Simulation summary

| Crystal | Space group | Functional | Unit cell volume [Å³] | Number of atoms in the cell |
|---|---|---|---|---|
| cubic TaNiAgAl | F-43m, No. 216 | MACE-MPA-0 (machine-learned potential) | 243.3 | 16 |